Sr3TiGe2O9 (space group P-3m1)
functional: r²SCAN
cell volume per atom: 11 Å^3/atom

NiPdHg2 (space group P4/mmm)
functional: GGA-PBEsol
cell volume per atom: 16 Å^3/atom

Cs2KNaOI2 (space group Immm), +2.4% biaxial strain in the (001) plane, other dimensions held
functional: PET-OMat-S (machine-learned potential)
E_strain: 4.801 meV/atom
average in-plane stress (σxx + σyy)/2 (tensile > 0): 0.756 GPa

manganese tetraborate (space group Cmcm), double counting: following, bands: pbesol, kelvin: 600
functional: PBEsol+DMFT at 600 K, paramagnetic
Eg (DMFT, paramagnetic): 6.6 eV
largest PM-state long-lived site magnetic moment along one axis calculated with DMFT: 4.87 μ_B
largest instantaneous local magnetic moment along one axis from DMFT: 4.88 μ_B

Sc3IrC4 (space group C2/m)
functional: r²SCAN
K0: 202 GPa

ordered ZnSn0.5Si0.5P2 (space group I-4)
functional: r²SCAN
remark: without LO-TO splitting
highest-frequency Γ mode without LO–TO splitting: 459 1/cm

TlPbScCl6 (space group P-31c)
functional: r²SCAN+rVV10 shifted to the HSE06 gap
n(0): 1.89
high-frequency dielectric constant: 3.58
refractive index at 589 nm: 1.95
zero-frequency electronic birefringence Δn(0): 0.063
optical anisotropy Δn (589 nm): 0.073
Vd: 23

Tl3CrSe3 (space group P21/m)
functional: r²SCAN+rVV10 shifted to the HSE06 gap
refractive index at 589 nm for light polarized along b: 4.01
refractive index approximately perpendicular to (001) at a wavelength of 589 nm: 4.16
refractive index at 589 nm in a direction 7° from the a axis: 4.37

BaAuPuTe3 (space group Cmcm)
functional: r²SCAN+rVV10
me*[001]: 4.5 m_0
effective mass of electrons along the crystallographic a axis: 7.8 m_0
me* along b: 13 m_0

ordered Mo3Ge0.5Si0.5 (space group Pm-3)
functional: PET-MAD-S 1.6 (machine-learned potential)
remark: without LO-TO splitting
highest-frequency Γ mode without LO–TO splitting: 309 1/cm

KErO2 (space group R-3m), magnesium at the erbium position (Mg_Er)
functional: r²SCAN with HSE06 band edges
remark: 4f levels left out
acceptor ionization energy (-1/0): 1.22 eV
charge-state transition level (-1/0) under the CBM: 4.42 eV

CsRhTeO6 (space group P312)
functional: r²SCAN
CBM effective mass: 14.00 m_0

Zr6NiSi2 (space group P-62m)
functional: r²SCAN
closest Zr–Ni contact distance: 2.60 Å
closest Zr–Si contact distance: 2.85 Å

Zr2CrFe3 (space group P63/mmc)
functional: r²SCAN
plasma frequency: 1.86 eV
RMS Fermi velocity: 1.55 ×10⁵ m/s
product of electrical resistivity ρ and carrier mean free path λ: 24.7 ×10⁻¹⁶ Ω m²
lowest Drude plasma frequency: 1.44 eV
maximum plasma energy ħω_p: 2.04 eV
ρλ product along the best axis: 21.9 ×10⁻¹⁶ Ω m²

cesium nitrate (space group Pmmn)
functional: rev-vdW-DF2
mass per unit volume: 3.74 g/cm³
E_hull (compound itself excluded from the hull): -140 meV/atom
measured: CsNO3 (α): density = 3.685 g/cm³ (293 K)

RbCdNpTe3 (space group P21/m)
functional: r²SCAN+rVV10
density of states effective mass for electrons: 0.60 m_0
effective density of states in the conduction band at 300 K: 1.2e+19 per cm³
separation between the lowest conduction band and the next one of the same spin: 0.14 eV
E_CBM(opposite spin) − E_CBM: 0.26 eV
hole effective mass mp*: 0.80 m_0
density of states effective mass of holes: 2.6 m_0

Sn4TiS4Se6 (space group P3m1), +2.25% biaxial strain in the (0001) plane, other dimensions held
functional: HSE06+D3(BJ)
computed Eg (direct): 1.044 eV
E_strain: 11.51 meV/atom
average in-plane stress (σxx + σyy)/2 (tensile > 0): 3.422 GPa

EuGd2Te4 (space group P2/m)
functional: HSE
computed minimum direct energy gap: 0.58 eV

PbGa3Te4 (space group C2/m)
functional: r²SCAN+rVV10
modulus of elasticity in shear: 12 GPa
modulus of elasticity: 32 GPa

Li2Y2NpS6 (space group C2/m)
functional: r²SCAN
closest Np–S contact distance: 2.67 Å
closest Y–S contact distance: 2.71 Å
closest Li–S contact distance: 2.72 Å

CrMoO4F (space group P4/nmm), (100) facet, terminated by O over CrMoO2F, from the bulk band edges
functional: r²SCAN+U
surface ionization potential: 7.6 eV

hexagonal lithium antimonide (space group P63/mmc)
functional: r²SCAN
Li root mean square displacement (1D RMSD) at 0 K: 0.102 Å
Sb root mean square displacement (1D RMSD) at 0 K: 0.041 Å

CuSc2TaN4 (space group P21/m)
functional: r²SCAN
cell volume per atom: 12 Å^3/atom

LaRuSiN (space group P4/nmm)
functional: r²SCAN
absolute value of the nuclear quadrupole coupling constant of ruthenium: 135 MHz
highest ν_NQR(Ru): 40.6 MHz
principal EFG component Vzz at the Si site: -0.53 ×10²¹ V/m²
asymmetry parameter η of the Si EFG tensor: 0.00
principal EFG component Vzz at the N site: -1.00 ×10²¹ V/m²
asymmetry parameter η of the N EFG tensor: 0.00